With r²SCAN, we obtain for Pb2TiRuO6 in P4/mmm, No. 123 (remark: doubtful; another spin order may be lower) a magnetic moment of 2.00 μB per formula unit.

Calculations on MnFeCo4Pd2Ni8 in Fmmm, No. 69 with r²SCAN (remark: another spin order may be lower) yield a total magnetic moment per formula unit of 19.95 Bohr magnetons.

Calculations on LiYAsH in P-6m2, No. 187 with GGA-PBE yield a total magnetic moment of 0.00 μB per formula unit.

Calculations on Ca4AuSb3 in P21/m with r²SCAN yield a magnetic moment of 0.00 μB per formula unit.